Simulation summary

Hf4VRu (space group P4/mmm)
functional: optPBE-vdW
remark: not the ground state
unit-cell volume (6 atoms): 114.9 Å³

C13H18N2O7 (space group P1, No. 1)
functional: r2SCAN+rVV10
unit-cell volume (Z = 1): 343.2 Å³

Li2VNbO6 (space group Amm2, No. 38)
functional: DFT (PBEsol)
unit-cell volume (20 atoms): 260.1 Å³

LuSc2InGaN5 (space group Imm2, No. 44)
functional: DFT (r2SCAN)
unit-cell volume (Z = 2): 233.8 Å³
volume per atom: 11.69 Å³

MoCo3Pt4 (space group I4/mmm, No. 139)
functional: DFT (PBEsol)
unit-cell volume (Z = 2): 213.9 Å³
volume per atom: 13.37 Å³

NiSi2 (space group Pnnm, No. 58)
functional: MACE-MPA-0 (machine-learned potential)
unit-cell volume (6 atoms): 82.77 Å³

Ca2Ir4GaP3 (space group P-4m2, No. 115)
functional: DFT (r2SCAN)
unit-cell volume (Z = 1): 163.6 Å³
volume per atom: 16.36 Å³

SnSi4Ge3C2 (space group Imm2, No. 44)
functional: HISS
unit-cell volume: 339.4 Å³
number of formula units Z: 2

Au3Ag3Sn2 (space group Pm, No. 6)
functional: DFT (PBEsol)
unit-cell volume: 150.5 Å³
number of atoms in the cell: 8

K2NaBiCl6 (space group Fm-3m, No. 225)
functional: HSEsol
unit-cell volume (Z = 4): 1220 Å³
volume per atom: 30.49 Å³

MgTlBi (space group Pnma, No. 62)
functional: DFT (r2SCAN)
unit-cell volume (12 atoms): 363.2 Å³

ZrCr2CP (space group Cmcm, No. 63)
functional: DFT (r2SCAN)
unit-cell volume: 253.0 Å³
number of atoms in the cell: 20
volume per atom: 12.65 Å³

RbMn2CrO6 (space group C2/m)
functional: DFT (r2SCAN)
unit-cell volume (40 atoms): 481.6 Å³

Mg2Ti5C3 (space group R-3m, No. 166)
functional: DFT (r2SCAN)
unit-cell volume (hexagonal axes, 30 atoms): 432.6 Å³

Sc2Pt3Si2 (space group Pbam, No. 55)
functional: DFT (r2SCAN)
unit-cell volume: 224.4 Å³
number of atoms in the cell: 14
volume per atom: 16.03 Å³

Zr4VWN6 (space group C2/m)
functional: SevenNet-0 (machine-learned potential)
remark: not the ground state
unit-cell volume: 272.8 Å³
number of formula units Z: 2
volume per atom: 11.37 Å³